First-principles data

| formula | symmetry | method | computed Eg (with SOC) [eV] |
|---|---|---|---|
| Pt2Ni2La3Ge4 | Immm, no. 71 | r²SCAN | 0.00 |
| TiSb2 | I4/mcm | r²SCAN | 0.00 |
| In2AuYb | Cmcm, no. 63 | r²SCAN | 0.00 |
| Sn2Ag4Ba3 | C2/m, no. 12 | r²SCAN | 0.00 |